Calculated properties

r2SCAN meta-GGA gives La7Bi3N2 (Cmmm) a volume of the unit cell of 674.1 Å³ and a number of formula units Z of 2.
DFT (PBEsol) gives Rb2LiHoF6 (Fm-3m) a unit cell volume (40 atoms) of 615.9 Å³.